Q: What does r²SCAN give for orthorhombic La₂Ru₂In (space group Immm, No. 71)?
A: The imaginary part of the dielectric constant due to interband transitions at 3 eV is 17 and the imaginary part of the dielectric constant due to interband transitions at 5 eV is 6.4.

Task: estimate the r²SCAN result for orthorhombic Pd₅Al₆ (space group Immm, No. 71).
Answer: imaginary part of the dielectric constant due to interband transitions at 0.5 eV 79, imaginary part of the dielectric constant due to interband transitions at 0.75 eV 67, imaginary part of the dielectric constant due to interband transitions at 1 eV 32, imaginary part of the dielectric constant due to interband transitions at 1.25 eV 18, imaginary part of the dielectric constant due to interband transitions at 1.5 eV 11 and imaginary part of the dielectric constant due to interband transitions at 2 eV 5.6

Q: What does r²SCAN give for rhombohedral YSc₂Zn₉ (space group R-3m, No. 166)?
A: The imaginary part of the dielectric constant due to interband transitions at 3 eV is 13 and the imaginary part of the dielectric constant due to interband transitions at 5 eV is 11.

Task: estimate the r²SCAN result for tetragonal Hf₄GaAl (space group P4/mcc, No. 124).
Answer: imaginary part of the dielectric constant due to interband transitions at 3 eV 13 and imaginary part of the dielectric constant due to interband transitions at 5 eV 7.8

Task: estimate the r²SCAN result for trigonal SrMgAl₂Ge₂ (space group P-3m1, No. 164).
Answer: imaginary part of the dielectric constant due to interband transitions at 0.5 eV 43, imaginary part of the dielectric constant due to interband transitions at 0.75 eV 24, imaginary part of the dielectric constant due to interband transitions at 1 eV 19, imaginary part of the dielectric constant due to interband transitions at 1.25 eV 13, imaginary part of the dielectric constant due to interband transitions at 1.5 eV 20 and imaginary part of the dielectric constant due to interband transitions at 2 eV 23

Task: estimate the r²SCAN result for tetragonal Ni₂VGa (space group I4/mmm, No. 139).
Answer: imaginary part of the dielectric constant due to interband transitions at 3 eV 22 and imaginary part of the dielectric constant due to interband transitions at 5 eV 7.4

Task: estimate the r²SCAN result for cubic MgTiIrGa (space group F-43m, No. 216).
Answer: imaginary part of the dielectric constant due to interband transitions at 0.5 eV 0.79, imaginary part of the dielectric constant due to interband transitions at 0.75 eV 21, imaginary part of the dielectric constant due to interband transitions at 1 eV 28, imaginary part of the dielectric constant due to interband transitions at 1.25 eV 46, imaginary part of the dielectric constant due to interband transitions at 1.5 eV 53 and imaginary part of the dielectric constant due to interband transitions at 2 eV 20

Task: estimate the r²SCAN result for tetragonal Sr₂Pt₃AuSi₄ (space group P-4m2, No. 115).
Answer: imaginary part of the dielectric constant due to interband transitions at 3 eV 7.4 and imaginary part of the dielectric constant due to interband transitions at 5 eV 6.3

Q: What does r²SCAN give for tetragonal ZrRhIn₅ (space group P4/mmm, No. 123)?
A: The imaginary part of the dielectric constant due to interband transitions at 3 eV is 17 and the imaginary part of the dielectric constant due to interband transitions at 5 eV is 8.5.

Q: What does r²SCAN give for orthorhombic Ca₃AgAu₆Ge₄ (space group Imm2, No. 44)?
A: The imaginary part of the dielectric constant due to interband transitions at 0.5 eV is 46, the imaginary part of the dielectric constant due to interband transitions at 0.75 eV is 41, the imaginary part of the dielectric constant due to interband transitions at 1 eV is 33, the imaginary part of the dielectric constant due to interband transitions at 1.25 eV is 22, the imaginary part of the dielectric constant due to interband transitions at 1.5 eV is 22 and the imaginary part of the dielectric constant due to interband transitions at 2 eV is 19.

Task: estimate the r²SCAN result for rhombohedral MgZr₂Al₃ (space group R-3m, No. 166).
Answer: imaginary part of the dielectric constant due to interband transitions at 3 eV 18 and imaginary part of the dielectric constant due to interband transitions at 5 eV 12

Q: What does r²SCAN give for tetragonal In₅Pb₃ (space group P4/mmm, No. 123)?
A: The imaginary part of the dielectric constant due to interband transitions at 3 eV is 8.1 and the imaginary part of the dielectric constant due to interband transitions at 5 eV is 1.3.

Task: estimate the r²SCAN result for Ba3Pt7In2 (space group R-3m).
Answer: imaginary part of the dielectric constant due to interband transitions at 3 eV 9.5 and imaginary part of the dielectric constant due to interband transitions at 5 eV 6.9

Task: estimate the r²SCAN result for tetragonal NiCuAu₆ (space group I4/mmm, No. 139).
Answer: imaginary part of the dielectric constant due to interband transitions at 0.5 eV 28, imaginary part of the dielectric constant due to interband transitions at 0.75 eV 20, imaginary part of the dielectric constant due to interband transitions at 1 eV 36, imaginary part of the dielectric constant due to interband transitions at 1.25 eV 33, imaginary part of the dielectric constant due to interband transitions at 1.5 eV 22 and imaginary part of the dielectric constant due to interband transitions at 2 eV 12

Q: What does r²SCAN give for hexagonal Zr₆CoSb₂ (space group P-62m, No. 189)?
A: The imaginary part of the dielectric constant due to interband transitions at 3 eV is 14 and the imaginary part of the dielectric constant due to interband transitions at 5 eV is 10.

Q: What does r²SCAN give for Er2Mg3Ru (space group P4/mmm)?
A: The imaginary part of the dielectric constant due to interband transitions at 0.5 eV is 33, the imaginary part of the dielectric constant due to interband transitions at 0.75 eV is 27, the imaginary part of the dielectric constant due to interband transitions at 1 eV is 38, the imaginary part of the dielectric constant due to interband transitions at 1.25 eV is 36, the imaginary part of the dielectric constant due to interband transitions at 1.5 eV is 38 and the imaginary part of the dielectric constant due to interband transitions at 2 eV is 21.

Task: estimate the r²SCAN result for tetragonal ScRu₄Sn₆ (space group I-42m, No. 121).
Answer: imaginary part of the dielectric constant due to interband transitions at 3 eV 16 and imaginary part of the dielectric constant due to interband transitions at 5 eV 13

Q: What does r²SCAN give for tetragonal Sc₂WIr₅B₂ (space group P4/mbm, No. 127)?
A: The imaginary part of the dielectric constant due to interband transitions at 3 eV is 21 and the imaginary part of the dielectric constant due to interband transitions at 5 eV is 13.

Task: estimate the r²SCAN result for Gd2PdSi3 (space group P6/mmm).
Answer: imaginary part of the dielectric constant due to interband transitions at 3 eV 14 and imaginary part of the dielectric constant due to interband transitions at 5 eV 10

Task: estimate the r²SCAN result for monoclinic CaInGe (space group C2/m, No. 12).
Answer: imaginary part of the dielectric constant due to interband transitions at 3 eV 21 and imaginary part of the dielectric constant due to interband transitions at 5 eV 5.5

Task: estimate the r²SCAN result for YPd7Zn5 (space group Imm2).
Answer: imaginary part of the dielectric constant due to interband transitions at 0.5 eV 130, imaginary part of the dielectric constant due to interband transitions at 0.75 eV 59, imaginary part of the dielectric constant due to interband transitions at 1 eV 39, imaginary part of the dielectric constant due to interband transitions at 1.25 eV 26, imaginary part of the dielectric constant due to interband transitions at 1.5 eV 21 and imaginary part of the dielectric constant due to interband transitions at 2 eV 17

Q: What does r²SCAN give for orthorhombic YNi₅P₂ (space group Immm, No. 71)?
A: The imaginary part of the dielectric constant due to interband transitions at 0.5 eV is 67, the imaginary part of the dielectric constant due to interband transitions at 0.75 eV is 39, the imaginary part of the dielectric constant due to interband transitions at 1 eV is 33, the imaginary part of the dielectric constant due to interband transitions at 1.25 eV is 28, the imaginary part of the dielectric constant due to interband transitions at 1.5 eV is 23 and the imaginary part of the dielectric constant due to interband transitions at 2 eV is 14.

Task: estimate the r²SCAN result for cubic CsPo₂O₆ (space group Fd-3m, No. 227).
Answer: imaginary part of the dielectric constant due to interband transitions at 3 eV 2.9 and imaginary part of the dielectric constant due to interband transitions at 5 eV 2.5

Task: estimate the r²SCAN result for tetragonal Hf₂MoAu (space group P4/mmm, No. 123).
Answer: imaginary part of the dielectric constant due to interband transitions at 3 eV 19 and imaginary part of the dielectric constant due to interband transitions at 5 eV 10

Task: estimate the r²SCAN result for tetragonal TiTaIn₂ (space group P4/mmm, No. 123).
Answer: imaginary part of the dielectric constant due to interband transitions at 0.5 eV 68, imaginary part of the dielectric constant due to interband transitions at 0.75 eV 43, imaginary part of the dielectric constant due to interband transitions at 1 eV 30, imaginary part of the dielectric constant due to interband transitions at 1.25 eV 21, imaginary part of the dielectric constant due to interband transitions at 1.5 eV 20 and imaginary part of the dielectric constant due to interband transitions at 2 eV 18

Q: What does r²SCAN give for Cu7Al3 (space group C2/m)?
A: The imaginary part of the dielectric constant due to interband transitions at 0.5 eV is 46, the imaginary part of the dielectric constant due to interband transitions at 0.75 eV is 17, the imaginary part of the dielectric constant due to interband transitions at 1 eV is 7.4, the imaginary part of the dielectric constant due to interband transitions at 1.25 eV is 4.0, the imaginary part of the dielectric constant due to interband transitions at 1.5 eV is 3.2 and the imaginary part of the dielectric constant due to interband transitions at 2 eV is 10.

Q: What does r²SCAN give for monoclinic YSc₂Ag₆ (space group C2/m, No. 12)?
A: The imaginary part of the dielectric constant due to interband transitions at 3 eV is 10 and the imaginary part of the dielectric constant due to interband transitions at 5 eV is 6.7.

Q: What does r²SCAN give for cubic Sc₇Al (space group Fm-3m, No. 225)?
A: The imaginary part of the dielectric constant due to interband transitions at 3 eV is 9.7 and the imaginary part of the dielectric constant due to interband transitions at 5 eV is 4.9.

Task: estimate the r2SCAN+rVV10 result for La5P4F (space group I4).
Answer: imaginary part of the dielectric constant due to interband transitions at 3 eV 6.7 and imaginary part of the dielectric constant due to interband transitions at 5 eV 6.0

Q: What does r²SCAN give for orthorhombic Sr₂NiSi₃ (space group Fmmm, No. 69)?
A: The imaginary part of the dielectric constant due to interband transitions at 0.5 eV is 38, the imaginary part of the dielectric constant due to interband transitions at 0.75 eV is 31, the imaginary part of the dielectric constant due to interband transitions at 1 eV is 12, the imaginary part of the dielectric constant due to interband transitions at 1.25 eV is 9.5, the imaginary part of the dielectric constant due to interband transitions at 1.5 eV is 11 and the imaginary part of the dielectric constant due to interband transitions at 2 eV is 9.0.

Task: estimate the r²SCAN result for Mg4PtAg2 (space group R-3m).
Answer: imaginary part of the dielectric constant due to interband transitions at 3 eV 6.5 and imaginary part of the dielectric constant due to interband transitions at 5 eV 3.5

Q: What does r²SCAN give for hexagonal MgTi₄AlN₂ (space group P-6m2, No. 187)?
A: The imaginary part of the dielectric constant due to interband transitions at 3 eV is 12 and the imaginary part of the dielectric constant due to interband transitions at 5 eV is 11.